Simulation summary

## Ba1 S3 Sr1 Zn1 (Pnma, #62)
r2SCAN+rVV10 results
isochoric heat capacity CV at T = 50 K: 45.0 J/(mol K)
isochoric heat capacity CV at T = 100 K: 94.8 J/(mol K)
isochoric heat capacity CV at T = 200 K: 130.2 J/(mol K)
isochoric heat capacity CV at T = 298 K: 140.4 J/(mol K)
isochoric heat capacity CV at T = 600 K: 147.0 J/(mol K)
isochoric heat capacity CV at T = 1000 K: 148.8 J/(mol K)

## Co2 F2 O3 Se1 (Pnma, #62)
r2SCAN+U results
isochoric heat capacity CV at T = 50 K: 24.8 J/(mol K)
isochoric heat capacity CV at T = 100 K: 72.8 J/(mol K)
isochoric heat capacity CV at T = 200 K: 132.0 J/(mol K)
isochoric heat capacity CV at T = 298 K: 160.0 J/(mol K)
isochoric heat capacity CV at T = 600 K: 187.2 J/(mol K)
isochoric heat capacity CV at T = 1000 K: 194.4 J/(mol K)

## P2 S6 Sr1 (C2/c, #15)
r2SCAN+rVV10 results
isochoric heat capacity CV at T = 50 K: 56.7 J/(mol K)
isochoric heat capacity CV at T = 100 K: 109.8 J/(mol K)
isochoric heat capacity CV at T = 200 K: 165.6 J/(mol K)
isochoric heat capacity CV at T = 298 K: 190.8 J/(mol K)
isochoric heat capacity CV at T = 600 K: 214.2 J/(mol K)
isochoric heat capacity CV at T = 1000 K: 220.5 J/(mol K)

## stannite Cu2ZnSiS4 (I-42m)
DFT-r2SCAN results
isochoric heat capacity CV at T = 50 K: 45.6 J/(mol K)
isochoric heat capacity CV at T = 100 K: 96.0 J/(mol K)
isochoric heat capacity CV at T = 200 K: 152.8 J/(mol K)
isochoric heat capacity CV at T = 298 K: 174.4 J/(mol K)
isochoric heat capacity CV at T = 600 K: 192.8 J/(mol K)
isochoric heat capacity CV at T = 1000 K: 196.8 J/(mol K)

## Cs1 Cu1 S1 (Cmcm, #63)
r2SCAN+rVV10 results
isochoric heat capacity CV at T = 50 K: 38.4 J/(mol K)
isochoric heat capacity CV at T = 100 K: 54.3 J/(mol K)
isochoric heat capacity CV at T = 200 K: 66.3 J/(mol K)
isochoric heat capacity CV at T = 298 K: 70.5 J/(mol K)
isochoric heat capacity CV at T = 600 K: 73.5 J/(mol K)
isochoric heat capacity CV at T = 1000 K: 74.4 J/(mol K)

## RbP4N7 (Pnma)
DFT-r2SCAN results
isochoric heat capacity CV at T = 50 K: 22 J/(mol K)
isochoric heat capacity CV at T = 100 K: 58 J/(mol K)
isochoric heat capacity CV at T = 200 K: 122 J/(mol K)
isochoric heat capacity CV at T = 298 K: 170 J/(mol K)
isochoric heat capacity CV at T = 600 K: 246 J/(mol K)
isochoric heat capacity CV at T = 1000 K: 277 J/(mol K)

## Ag1 Cs1 S3 Te1 (P2₁/c, #14)
r2SCAN+rVV10 results
isochoric heat capacity CV at T = 50 K: 67.2 J/(mol K)
isochoric heat capacity CV at T = 100 K: 103.8 J/(mol K)
isochoric heat capacity CV at T = 200 K: 132.0 J/(mol K)
isochoric heat capacity CV at T = 298 K: 141.0 J/(mol K)
isochoric heat capacity CV at T = 600 K: 147.6 J/(mol K)
isochoric heat capacity CV at T = 1000 K: 148.8 J/(mol K)

## C1 F2 Sc1 Y1 (P3m1, #156)
DFT-r2SCAN results
isochoric heat capacity CV at T = 50 K: 13.0 J/(mol K)
isochoric heat capacity CV at T = 100 K: 45.5 J/(mol K)
isochoric heat capacity CV at T = 200 K: 87.0 J/(mol K)
isochoric heat capacity CV at T = 298 K: 104.0 J/(mol K)
isochoric heat capacity CV at T = 600 K: 119.0 J/(mol K)
isochoric heat capacity CV at T = 1000 K: 122.5 J/(mol K)

## beta-zirconium nitride iodide (ZrNI)
r2SCAN+rVV10 results
isochoric heat capacity CV at T = 50 K: 17.1 J/(mol K)
isochoric heat capacity CV at T = 100 K: 35.7 J/(mol K)
isochoric heat capacity CV at T = 200 K: 53.7 J/(mol K)
isochoric heat capacity CV at T = 298 K: 62.7 J/(mol K)
isochoric heat capacity CV at T = 600 K: 71.1 J/(mol K)
isochoric heat capacity CV at T = 1000 K: 73.5 J/(mol K)

## Ni4 Pt1 (I4/m, #87)
DFT-r2SCAN results
isochoric heat capacity CV at T = 50 K: 25.0 J/(mol K)
isochoric heat capacity CV at T = 100 K: 71.5 J/(mol K)
isochoric heat capacity CV at T = 200 K: 107.0 J/(mol K)
isochoric heat capacity CV at T = 298 K: 116.0 J/(mol K)
isochoric heat capacity CV at T = 600 K: 122.5 J/(mol K)
isochoric heat capacity CV at T = 1000 K: 124.0 J/(mol K)

## Bi2 Mg1 Pt2 Zr1 (I4̄2d, #122)
DFT-r2SCAN results
isochoric heat capacity CV at T = 50 K: 60.0 J/(mol K)
isochoric heat capacity CV at T = 100 K: 110.4 J/(mol K)
isochoric heat capacity CV at T = 200 K: 137.4 J/(mol K)
isochoric heat capacity CV at T = 298 K: 144.0 J/(mol K)
isochoric heat capacity CV at T = 600 K: 148.2 J/(mol K)
isochoric heat capacity CV at T = 1000 K: 149.4 J/(mol K)

## Ca2Fe2O5 (Pnma)
r2SCAN+U results
isochoric heat capacity CV at T = 50 K: 22.5 J/(mol K)
isochoric heat capacity CV at T = 100 K: 73.8 J/(mol K)
isochoric heat capacity CV at T = 200 K: 145.8 J/(mol K)
isochoric heat capacity CV at T = 298 K: 179.1 J/(mol K)
isochoric heat capacity CV at T = 600 K: 210.6 J/(mol K)
isochoric heat capacity CV at T = 1000 K: 219.6 J/(mol K)
expt.: heat capacity = 46.19 cal/(mol K) (298 K)

## Ba4 Bi1 O1 Sb1 (I4mm, #107)
r2SCAN+rVV10 results
isochoric heat capacity CV at T = 50 K: 102.9 J/(mol K)
isochoric heat capacity CV at T = 100 K: 143.5 J/(mol K)
isochoric heat capacity CV at T = 200 K: 164.5 J/(mol K)
isochoric heat capacity CV at T = 298 K: 169.4 J/(mol K)
isochoric heat capacity CV at T = 600 K: 173.6 J/(mol K)
isochoric heat capacity CV at T = 1000 K: 174.3 J/(mol K)

## Al1 Cr1 In2 O6 (R3, #146)
r2SCAN+U results
isochoric heat capacity CV at T = 50 K: 19 J/(mol K)
isochoric heat capacity CV at T = 100 K: 60 J/(mol K)
isochoric heat capacity CV at T = 200 K: 139 J/(mol K)
isochoric heat capacity CV at T = 298 K: 184 J/(mol K)
isochoric heat capacity CV at T = 600 K: 229 J/(mol K)
isochoric heat capacity CV at T = 1000 K: 242 J/(mol K)

## Ga1 N1 O1 Zn1 (Pmc2₁, #26)
DFT-r2SCAN results
isochoric heat capacity CV at T = 50 K: 11.6 J/(mol K)
isochoric heat capacity CV at T = 100 K: 32.0 J/(mol K)
isochoric heat capacity CV at T = 200 K: 59.6 J/(mol K)
isochoric heat capacity CV at T = 298 K: 75.2 J/(mol K)
isochoric heat capacity CV at T = 600 K: 92.0 J/(mol K)
isochoric heat capacity CV at T = 1000 K: 96.8 J/(mol K)

## Cu2HgSnSe4 (Pmn21)
r2SCAN+rVV10 results
isochoric heat capacity CV at T = 50 K: 84.0 J/(mol K)
isochoric heat capacity CV at T = 100 K: 145.6 J/(mol K)
isochoric heat capacity CV at T = 200 K: 182.4 J/(mol K)
isochoric heat capacity CV at T = 298 K: 191.2 J/(mol K)
isochoric heat capacity CV at T = 600 K: 197.6 J/(mol K)
isochoric heat capacity CV at T = 1000 K: 199.2 J/(mol K)

## Ba3 O1 S2 (P3̄m1, #164)
r2SCAN+rVV10 results
isochoric heat capacity CV at T = 50 K: 59.4 J/(mol K)
isochoric heat capacity CV at T = 100 K: 106.8 J/(mol K)
isochoric heat capacity CV at T = 200 K: 135.6 J/(mol K)
isochoric heat capacity CV at T = 298 K: 142.8 J/(mol K)
isochoric heat capacity CV at T = 600 K: 148.2 J/(mol K)
isochoric heat capacity CV at T = 1000 K: 148.8 J/(mol K)

## Ag1 O6 Sn1 Te1 (C2/c, #15)
DFT-r2SCAN results
isochoric heat capacity CV at T = 50 K: 29.7 J/(mol K)
isochoric heat capacity CV at T = 100 K: 70.2 J/(mol K)
isochoric heat capacity CV at T = 200 K: 131.4 J/(mol K)
isochoric heat capacity CV at T = 298 K: 168.3 J/(mol K)
isochoric heat capacity CV at T = 600 K: 207.0 J/(mol K)
isochoric heat capacity CV at T = 1000 K: 217.8 J/(mol K)

## PtIn8O8 (Fm-3m)
DFT-r2SCAN results
isochoric heat capacity CV at T = 50 K: 85 J/(mol K)
isochoric heat capacity CV at T = 100 K: 185 J/(mol K)
isochoric heat capacity CV at T = 200 K: 304 J/(mol K)
isochoric heat capacity CV at T = 298 K: 357 J/(mol K)
isochoric heat capacity CV at T = 600 K: 405 J/(mol K)
isochoric heat capacity CV at T = 1000 K: 416 J/(mol K)

## Ag1 Al1 Cr4 S8 (F4̄3m, #216)
DFT-r2SCAN results
isochoric heat capacity CV at T = 50 K: 49 J/(mol K)
isochoric heat capacity CV at T = 100 K: 144 J/(mol K)
isochoric heat capacity CV at T = 200 K: 262 J/(mol K)
isochoric heat capacity CV at T = 298 K: 305 J/(mol K)
isochoric heat capacity CV at T = 600 K: 337 J/(mol K)
isochoric heat capacity CV at T = 1000 K: 344 J/(mol K)

## Na2SO3 (P-3)
DFT-r2SCAN results
isochoric heat capacity CV at T = 50 K: 26.4 J/(mol K)
isochoric heat capacity CV at T = 100 K: 64.8 J/(mol K)
isochoric heat capacity CV at T = 200 K: 97.8 J/(mol K)
isochoric heat capacity CV at T = 298 K: 114.0 J/(mol K)
isochoric heat capacity CV at T = 600 K: 136.2 J/(mol K)
isochoric heat capacity CV at T = 1000 K: 144.0 J/(mol K)
expt.: heat capacity = 120.25 J/(mol K) (298 K)

## Ti2Pt2InSb (I-42d)
DFT-r2SCAN results
isochoric heat capacity CV at T = 50 K: 41.4 J/(mol K)
isochoric heat capacity CV at T = 100 K: 94.8 J/(mol K)
isochoric heat capacity CV at T = 200 K: 131.4 J/(mol K)
isochoric heat capacity CV at T = 298 K: 141.0 J/(mol K)
isochoric heat capacity CV at T = 600 K: 147.6 J/(mol K)
isochoric heat capacity CV at T = 1000 K: 148.8 J/(mol K)

## L21 Ni₂VGa
DFT-r2SCAN results
isochoric heat capacity CV at T = 50 K: 28.4 J/(mol K)
isochoric heat capacity CV at T = 100 K: 62.4 J/(mol K)
isochoric heat capacity CV at T = 200 K: 87.2 J/(mol K)
isochoric heat capacity CV at T = 298 K: 93.6 J/(mol K)
isochoric heat capacity CV at T = 600 K: 98.4 J/(mol K)
isochoric heat capacity CV at T = 1000 K: 99.2 J/(mol K)

## Sc9Al3N2 (P-3m1)
DFT-r2SCAN results
isochoric heat capacity CV at T = 50 K: 46 J/(mol K)
isochoric heat capacity CV at T = 100 K: 160 J/(mol K)
isochoric heat capacity CV at T = 200 K: 270 J/(mol K)
isochoric heat capacity CV at T = 298 K: 308 J/(mol K)
isochoric heat capacity CV at T = 600 K: 337 J/(mol K)
isochoric heat capacity CV at T = 1000 K: 344 J/(mol K)